{"formula": "Zr5Ru4In", "sg": "P4/mmm", "case": "+2.4% uniaxial strain along [100], other dimensions held", "xc": "PBEsol", "remark": "doubtful", "density of states within about 0.2 eV of the Fermi energy [states/eV per atom]": 0.377}
{"formula": "K2AgAs3Se6", "sg": "P21/c", "case": "Ho on Ag's site", "xc": "r2SCAN+rVV10 with HSE06 band edges", "remark": "further charges may be stable", "ZPL energy for electron capture by the +2 charge state [eV]": 1.36, "lattice relaxation energy for electron capture by the +2 charge state [eV]": 0.56, "mean phonon energy of the q → q − 1 electron-capture transition with q = +2 [meV]": 13, "Huang–Rhys factor (lower bound) for electron capture in the +2 charge state": 43.3, "classical NMP barrier (e⁻ capture, initial charge state +2) [eV]": 0.28, "photoluminescence peak energy for radiative recombination of a conduction-band electron with the defect in charge state +2 [eV]": 0.79}
{"formula": "Ba2TeSe5", "sg": "Cm", "case": "(001) surface, ending in Se over Ba and, on the other side, ending in BaSe2 over Te", "xc": "r2SCAN+rVV10", "surface energy γ̄ (mean of top and bottom surfaces) [J m-2]": 0.37, "average isotropic surface stress (positive = tensile) [N/m]": 0.5}
{"formula": "GeSSe", "sg": "I212121", "xc": "HSE06@PBE", "computed lowest direct bandgap [eV]": 2.939}
{"formula": "MoPd8", "sg": "I4/mmm", "case": "+1.5% biaxial strain in the (001) plane", "xc": "PBEsol", "energy difference ΔE with respect to the unstrained lattice [meV per atom]": 4.310, "mean in-plane normal stress in the tension-positive convention [GPa]": 3.035}
{"formula": "Hf2ZrPt4Sb4", "sg": "I-42m, no. 121", "xc": "r2SCAN with spin–orbit coupling", "remark": "The undoped crystal's own electrons and holes change the coefficient by 10 μV/K or more up to 10¹⁸ per cm³ at 900 K, and the second set's often at heavier doping and lower temperature too. Those values hang on the gap, and on giving electrons and holes the same relaxation time. HSE06 gives these bands a gap of 1.33 eV", "S (undoped, 600 K) [μV/K]": 81, "S (undoped, 900 K) [μV/K]": 17}
{"formula": "LiGaW2O8", "sg": "P2/c, no. 13", "case": "substitutional Tb impurity at the Li site", "xc": "r2SCAN with HSE06 band edges", "zero-phonon line energy E_ZPL for capture of a hole by the defect with charge +1 [eV]": 3.59, "Franck–Condon relaxation energy on hole trapping by the +1 charge state [eV]": 0.86, "avg. phonon energy (h⁺ capture at q = +1) [meV]": 81, "lower bound on the electron–phonon coupling strength (Huang–Rhys S) for hole capture at defect charge +1": 10.5, "classical barrier for nonradiative hole capture in charge state +1 [eV]": 2.18, "emission peak energy for radiative hole capture in charge state +1 [eV]": 2.73}
{"formula": "Ti3AlN2", "sg": "P63/mmc, no. 194", "xc": "SevenNet-l3i5 (machine-learned potential)", "bulk modulus B [GPa]": 194}
{"formula": "Ca2Pd4P3", "sg": "I-4m2, no. 119", "xc": "r2SCAN", "real dielectric function ε1(633 nm)": -0.89, "imaginary part of the dielectric function at 633 nm": 15}
{"formula": "L12 Pd3Sn", "sg": "Pm-3m, no. 221", "xc": "r2SCAN", "bulk modulus B [GPa]": 167}
{"formula": "Ag6UF12", "sg": "R-3, no. 148", "xc": "r2SCAN", "density of states at the Fermi level with spin-orbit coupling [per eV per atom]": 0.37}
{"formula": "YRh3B2", "sg": "P6/mmm, no. 191", "case": "substitutional N impurity at the B site, 1 in every 12 substituted", "xc": "r2SCAN+SOC", "ΔE_sub [eV]": 2.34}
{"formula": "Mg2AuGe", "sg": "P4/mmm, no. 123", "xc": "r2SCAN", "lightness (L*)": 92, "color coordinate a*": -2, "yellowness (b*)": 17, "colour coordinate C* (CIELAB)": 17}
{"formula": "Nb2MoSn", "sg": "P42/mmc, no. 131", "xc": "PBEsol with spin–orbit coupling", "TCR at 300 K [% per K]": 0.37, "specific electrical resistance at 77 K [micro-ohm cm]": 13, "ρ_wire (8 nm, 300 K, best of three axes) [micro-ohm cm]": 120, "current-weighted carrier mean free path ℓ (300 K) [nm]": 3.6, "Drude relaxation time at 300 K [fs]": 10, "κel at 300 K from the Wiedemann–Franz relation [W/m-K]": 7.7}
{"formula": "Cu2ZnIn2S5", "sg": "Cm, no. 8", "case": "hole carriers", "xc": "r2SCAN with spin–orbit coupling", "remark": "The undoped crystal's own electrons and holes change the coefficient by 10 μV/K or more up to 10¹⁹ per cm³ at 600 K and up to 10²⁰ at 900 K, and the second set's often at heavier doping and lower temperature too. Those values, of which some even have their sign reversed, hang on the gap, and on giving electrons and holes the same relaxation time. r2SCAN usually makes a gap too narrow. HSE06 gives these bands a gap of 1.17 eV", "Seebeck coefficient at 300 K and a carrier concentration of 1e+18 cm⁻³ [μV/K]": 527, "Seebeck coefficient at 300 K and a carrier concentration of 1e+19 cm⁻³ [μV/K]": 332, "Seebeck coefficient at 300 K and a carrier concentration of 1e+20 cm⁻³ [μV/K]": 139, "Seebeck coefficient at 300 K and a carrier concentration of 1e+21 cm⁻³ [μV/K]": 28}
{"formula": "WTe2", "sg": "P-6m2", "xc": "r2SCAN with spin–orbit coupling", "remark": "The undoped crystal's own electrons and holes change the coefficient by 10 μV/K or more up to 10¹⁹ per cm³ at 900 K, and the second set's often at heavier doping and lower temperature too. Those values hang on the gap, and on giving electrons and holes the same relaxation time. r2SCAN usually makes a gap too narrow", "relaxation-time-normalized electrical conductivity of the undoped crystal at 600 K [×10¹⁸ per Ω m s]": 0.0052, "relaxation-time-normalized electrical conductivity of the undoped crystal at 900 K [×10¹⁸ per Ω m s]": 0.11}